formula & symmetry & system & theory & result \\
\hline
HfZr$_2$S$_3$Se$_3$ & No. 8 & sheet, layer count 1 & PET-OMat-S+D3(BJ) (machine-learned potential) & cleavage energy 0.42 J/m2 \\
wurtzite beryllium monosulfide & - & - & GGA-PBEsol & lowest optical phonon at the zone centre (negative if imaginary) 154.3 cm⁻¹; mean lattice thermal conductivity at 300 K 146.0 W/(m K); lattice thermal conductivity across the c axis at 300 K 150.2 W/(m K); lattice thermal conductivity along the c axis at 300 K 137.6 W/(m K); mean lattice thermal conductivity at 300 K with a single isotope of each element 158.4 W/(m K) \\